| Formula | Space group | Functional | Result |
|---|---|---|---|
| tetragonal Sr2ZrS2Te2 | I4/mmm | DFT (PBEsol) | volume of the unit cell (Z = 2) 401.8 Å³ |
| Nb2W3 | R-3m | DFT (PBEsol) | cell volume V (hexagonal axes) 244.0 Å³; number of formula units Z 3 |
| cubic La2ScBiO6 | Fm-3m | MACE-MPA-0 (machine-learned potential) | volume of the conventional unit cell 617.4 Å³; number of atoms in the cell 40 |
| orthorhombic Rb2MgO2 | Ibam | hybrid DFT (HSE06) | unit-cell volume 383.1 Å³; number of atoms in the cell 20 |
| orthorhombic KAg11V4O16 | Pbca | DFT (PBE) | cell volume 1947 Å³; number of atoms in the cell 128; volume per atom 15.21 Å³ |
| rhombohedral Zn2SnSiO6 | R3 | SevenNet-0 (machine-learned potential) | unit cell volume (hexagonal axes) 305.9 Å³; number of formula units Z 3; volume per atom 10.20 Å³ |
| rhombohedral Ca2CuSn2As | R3m | DFT (r2SCAN) | conventional cell volume (hexagonal axes) 451.8 Å³; number of atoms in the cell 18 |
| tetragonal Ba2SnTiO6 | P4/mmm | AM05 | cell volume V (10 atoms) 133.6 Å³ |